First-principles data

| Formula | Symmetry | Functional | Result |
|---|---|---|---|
| PtCu2Al6 | Immm | r2SCAN meta-GGA | elastic constant (C11) 191 GPa; elastic constant (C12) 86.3 GPa; elastic constant (C13) 67.5 GPa; elastic constant (C22) 181 GPa; elastic constant (C23) 86.4 GPa; elastic constant (C33) 195 GPa |
| Tl2CS3 (thallium(I) trithiocarbonate) | C2/c | r2SCAN+rVV10 | elastic constant (C44) 6.8 GPa; elastic constant (C55) 9.0 GPa; elastic constant (C66) 14.7 GPa; elastic constant (C15) -2.1 GPa; elastic constant (C25) 2.8 GPa; elastic constant (C35) 2.6 GPa |
| Ca4RhZn | C2/c | r2SCAN meta-GGA | elastic constant (C11) 60.6 GPa; elastic constant (C12) 10.1 GPa; elastic constant (C13) 14.3 GPa; elastic constant (C22) 56.1 GPa; elastic constant (C23) 17.3 GPa; elastic constant (C33) 60.3 GPa |
| La2Pd4InSn | P-3m1 | r2SCAN meta-GGA | elastic constant (C11) 148 GPa; elastic constant (C12) 81.3 GPa; elastic constant (C13) 63.5 GPa; elastic constant (C33) 112 GPa; elastic constant (C44) 31.5 GPa; elastic constant (C14) 0.4 GPa |
| CaAu4Ge2 | C2/m | r2SCAN meta-GGA | elastic constant (C44) 13.1 GPa; elastic constant (C55) 41.9 GPa; elastic constant (C66) 48.2 GPa; elastic constant (C15) -1.3 GPa; elastic constant (C25) -0.7 GPa; elastic constant (C35) -2.0 GPa |
| Na2FeIrO6 | Cm | r2SCAN+U | elastic constant (C46) 9.7 GPa |
| La2NSeF | C2/m | r2SCAN meta-GGA | elastic constant (C11) 90.9 GPa; elastic constant (C12) 23.1 GPa; elastic constant (C13) 38.1 GPa; elastic constant (C22) 137 GPa; elastic constant (C23) 58.5 GPa; elastic constant (C33) 135 GPa |
| CaVSi2O7 | C2 | r2SCAN+U and HSE06 | elastic constant (C46) 17.1 GPa |
| Ti5SiB2 | I4/mcm | r2SCAN meta-GGA | elastic constant (C11) 311 GPa; elastic constant (C12) 83.1 GPa; elastic constant (C13) 105 GPa; elastic constant (C33) 255 GPa; elastic constant (C44) 119 GPa; elastic constant (C66) 94.2 GPa |
| Ta3AlC2 MAX phase | - | r2SCAN meta-GGA | elastic constant (C11) 474 GPa; elastic constant (C12) 131 GPa; elastic constant (C13) 135 GPa; elastic constant (C33) 402 GPa; elastic constant (C44) 184 GPa |
| TaRhGe | Pnma | r2SCAN meta-GGA | elastic constant (C44) 101 GPa; elastic constant (C55) 112 GPa; elastic constant (C66) 137 GPa |
| Pd6CuZn2 | Fmmm | r2SCAN meta-GGA | elastic constant (C44) 93.1 GPa; elastic constant (C55) 53.1 GPa; elastic constant (C66) 92.8 GPa |